Simulation summary

With r2SCAN+rVV10, we obtain for MgKSb (P4/nmm, No. 129) a vibrational free energy (50 K) of 25 meV/atom, a vibrational free energy (100 K) of 20 meV/atom, a vibrational free energy (200 K) of -4 meV/atom, a vibrational free energy (298 K) of -38 meV/atom, a vibrational free energy (600 K) of -188 meV/atom and a vibrational free energy (1000 K) of -446 meV/atom.
Calculations on double perovskite OsYSr2O6 with r²SCAN yield a vibrational free energy (50 K) of 57 meV/atom, a vibrational free energy (100 K) of 55 meV/atom, a vibrational free energy (200 K) of 43 meV/atom, a vibrational free energy (298 K) of 23 meV/atom, a vibrational free energy (600 K) of -76 meV/atom and a vibrational free energy (1000 K) of -263 meV/atom.